Computed values

| Compound | Symmetry | Theory | Result |
|---|---|---|---|
| tetragonal MgMoIr2 | P4/mmm, tetragonal | BLYP | volume of the conventional unit cell 63.10 Å³; number of formula units Z 1 |
| tetragonal InGa2N3 | I-4m2, tetragonal | DFT-PBEsol | unit cell volume 151.7 Å³; number of formula units Z 2 |
| beta-sodium aluminate | - | DFT-r2SCAN | volume of the unit cell 196.3 Å³; number of formula units Z 4 |
| trigonal LaPbSbO6 | P312, trigonal | DFT-r2SCAN | unit cell volume (9 atoms) 134.2 Å³ |